First-principles data

When hexagonal Al3BC in P63/mmc is calculated with HSE06, the calculated least direct gap is 2.35 eV.